Computed values

crystal; space group; theory; result
In₃Se₄; R3̄m; BEEF-vdW; unit-cell volume (hexagonal axes, Z = 3) 584.4 Å³
ScVWO7; C2/m; r2SCAN+rVV10; "unit-cell volume 532.0 Å³; number of formula units Z 4; volume per atom 13.30 Å³"
disodium trititanate (Na₂Ti₃O₇); P2₁/m; r2SCAN+rVV10; unit-cell volume (24 atoms) 286.6 Å³
calcite LuBO3; R-3c; SevenNet-l3i5 (machine-learned potential); "unit-cell volume (hexagonal axes, Z = 6) 340.6 Å³; volume per atom 11.35 Å³"
Mg₂Cd₈S₆TeSe₃; Pm; r²SCAN; "unit-cell volume (20 atoms) 537.6 Å³; volume per atom 26.88 Å³"
Pd₄Te; Fdd2; PBEsol; "unit-cell volume (40 atoms) 641.3 Å³; volume per atom 16.03 Å³"
CoPt₂Si₆; Immm; PBEsol; "unit-cell volume 264.0 Å³; number of formula units Z 2"
CdSe; R-3m; vdW-DF-cx; "unit-cell volume (hexagonal axes) 363.8 Å³; number of formula units Z 6"